{"compound": "monoclinic Si3B10C", "space_group": "Cm, No. 8", "method": "HSE06", "calculated energy band gap [eV]": 2.4}
{"compound": "trigonal NbMo2Se2Te4", "space_group": "P3m1, No. 156", "system": "I_Te (site 3 of 4), on 1 of 16 sublattice sites", "method": "mBEEF", "remark": "doubtful: it includes the strain energy of another functional's geometry", "ΔE_sub [eV]": 0.9}